First-principles data

Ti3NbC [C2/m, #12]; r²SCAN; Ti 3d electron count per atom (filled states): 2.8; occupied Ti 3d band center relative to the Fermi level: -1.63 eV; Nb 4d electron count per atom (filled states): 4.6; occupied Nb 4d band center relative to the Fermi level: -1.42 eV; C 2p electron count per atom (filled states): 3.4; occupied C 2p band center relative to the Fermi level: -3.32 eV